First-principles data

Sr4ZrN4 (P-1), for T = 300 K
functional: r²SCAN
third- to second-order force ratio F_3/F_2 in percent at classical thermal displacements: 15
percent of heat-carrying phonon scattering due to four-phonon processes: 8
coherence contribution to lattice thermal conductivity in percent: 13